First-principles data

AlAs | PET-OMat-S (machine-learned potential) | conventional cell volume 188.4 Å³ | number of formula units Z 4
RbH2PO3S in Cm, No. 8 | MS0 | conventional cell volume 250.6 Å³ | number of atoms in the cell 16
Nb3Ru6Ti2Al in Immm, No. 71 | HSE03 | conventional cell volume (24 atoms) 353.6 Å³
LaEuPt2 in Amm2, No. 38 | DFT (r2SCAN) | conventional cell volume 198.2 Å³ | number of formula units Z 2
orthorhombic SiS2 | HSE06+D3 | conventional cell volume (12 atoms) 278.6 Å³ | volume per atom 23.22 Å³
SnSiGe2 in P3m1, No. 156 | DFT (r2SCAN) | conventional cell volume 99.76 Å³ | number of formula units Z 1
Zn2Mn2TeO8 in C2/m | DFT (r2SCAN) | conventional cell volume (Z = 2) 300.8 Å³
Ba2SnTiO6 in Pmm2, No. 25 | MACE-MPA-0 (machine-learned potential) | conventional cell volume 140.0 Å³ | number of atoms in the cell 10
PtCu3 in Pmmm, No. 47 | DFT-PBEsol | conventional cell volume (Z = 1) 49.45 Å³ | volume per atom 12.36 Å³
RbNa5P2 in P3m1, No. 156 | hybrid DFT (HSE06) | conventional cell volume (8 atoms) 215.9 Å³ | volume per atom 26.98 Å³
Al5P2AsSb2 in R3m | r²SCAN+SOC | conventional cell volume (hexagonal axes, 30 atoms) 731.0 Å³
melilite-type Ba2CdGe2O7 | hybrid DFT (HSE06) | conventional cell volume 416.9 Å³ | number of formula units Z 2 | volume per atom 17.37 Å³
Sr2Cu2Al in Immm, No. 71 | MACE-MPA-0 (machine-learned potential) | conventional cell volume (10 atoms) 258.6 Å³
In6N5P in P3m1, No. 156 | GFN1-xTB (tight binding) | conventional cell volume 225.4 Å³ | number of atoms in the cell 12
CaPr2Sc2O7 in I4/mmm, No. 139 | DFT-PBEsol | conventional cell volume (24 atoms) 324.7 Å³
NaLiSiAs2 in C2/m, No. 12 | DFT (r2SCAN) | conventional cell volume (20 atoms) 425.4 Å³
Zr2RuPtBi2 in I-42d | DFT (r2SCAN) | conventional cell volume (Z = 4) 537.6 Å³
AuPbTeF in P4/nmm, No. 129 | DFT-PBEsol | conventional cell volume 172.1 Å³ | number of formula units Z 2
Ca3LaPd8 in R3m, No. 160 | DFT (r2SCAN) | conventional cell volume (hexagonal axes, Z = 3) 689.0 Å³
LaLuTaAsO8 in Cm | MACE-MPA-0 (machine-learned potential) | conventional cell volume (24 atoms) 307.1 Å³ | volume per atom 12.79 Å³
La3Au8Ga3 in C2/m, No. 12 | DFT (r2SCAN) | conventional cell volume 591.6 Å³ | number of formula units Z 2
MoSe2 in Pa-3, No. 205 | MACE-MPA-0 (machine-learned potential) | conventional cell volume (12 atoms) 235.1 Å³ | volume per atom 19.59 Å³
Zr7Sn16TcO47F in Cm, No. 8 | PBE0 | conventional cell volume 1751 Å³ | number of formula units Z 2
In2Sb2Se5 in P-3m1 | r²SCAN+rVV10 | conventional cell volume (Z = 1) 235.0 Å³ | volume per atom 26.11 Å³
K3Cu2CrCl9 in P-3m1, No. 164 | r²SCAN+U | conventional cell volume (15 atoms) 344.2 Å³
Mg2SiO4 in Pbam, No. 55 | SevenNet-0+D3(BJ) (machine-learned potential) | conventional cell volume (14 atoms) 123.1 Å³
Nb2Ir2BeGa2 in P-4m2 | DFT (r2SCAN) | conventional cell volume 109.8 Å³ | number of formula units Z 1
Ga3P2As in P3m1, No. 156 | DFT-PBEsol | conventional cell volume 125.5 Å³ | number of atoms in the cell 6
Cs2HgTe2 in C2/m, No. 12 | DFT-PBEsol | conventional cell volume (Z = 2) 493.4 Å³
ScAlN2 in P4/mmm, No. 123 | PET-MAD-S 1.6 (machine-learned potential) | conventional cell volume 39.82 Å³ | number of formula units Z 1
La4SbTe3 in C2/m, No. 12 | PET-MAD-S 1.6 (machine-learned potential) | conventional cell volume 546.6 Å³ | number of formula units Z 2 | volume per atom 34.16 Å³
YZrCo3Al in R3m | PET-OMat-S (machine-learned potential) | conventional cell volume (hexagonal axes) 272.9 Å³ | number of atoms in the cell 18 | volume per atom 15.16 Å³